Q: What does r2SCAN give for LaAc2P3 (Immm, No. 71)?
A: The r2SCAN gap without the coupling is 0.27 eV.

Q: What does r2SCAN give for Cs2ZrBr5Cl (I4mm, No. 107)?
A: The r2SCAN gap without the coupling is 3.09 eV.

Q: What does r2SCAN give for Ba3P2S8 (P-3m1, No. 164)?
A: The r2SCAN gap without the coupling is 2.33 eV.

Task: estimate the r2SCAN result for C11H16BrN (P21, No. 4).
Answer: r2SCAN gap without the coupling 4.14 eV